{"formula": "ScInSnI6", "sg": "P312", "xc": "r2SCAN+rVV10", "hole effective mass in the ab plane [m_e]": 0.97, "effective mass of holes in the c direction [m_e]": 3.4}
{"formula": "RbCuHfS3", "sg": "Cmcm", "case": "(130) surface", "xc": "r²SCAN", "γ_surf [J m⁻²]": 0.44}